DFT results

compound  space group  theory  result
ordered Sn0.5Si0.5As  I-42d  DFT (PBEsol)  volume of the conventional unit cell (16 atoms) 370.5 Å³
GaIn6  Pbcm  r2SCAN meta-GGA  volume of the unit cell (28 atoms) 722.7 Å³
BeCaTe2  I-42d  MACE-MPA-0 (machine-learned potential)  unit cell volume (Z = 4) 465.7 Å³; volume per atom 29.11 Å³
V4O9  Cm  r2SCAN meta-GGA  volume of the conventional unit cell 272.2 Å³; number of atoms in the cell 26
ordered MoSe0.5Te1.5  Pmm2  rev-vdW-DF2  unit cell volume (12 atoms) 290.3 Å³
Al4Cu2Ir  Cmmm  DFT-LDA  unit cell volume (14 atoms) 195.2 Å³
ordered Si0.75Ge0.25  P-4m2  revTPSS  volume of the conventional unit cell 83.14 Å³; number of atoms in the cell 4
InMo3  P4/mmm  r2SCAN meta-GGA  unit-cell volume (Z = 1) 68.05 Å³; volume per atom 17.01 Å³